formula & space group & functional & unit-cell volume [Å³] & number of formula units Z \\
\hline
C8H11ClCoN3O5P & C2/m & r²SCAN+rVV10 & 1252 & 4 \\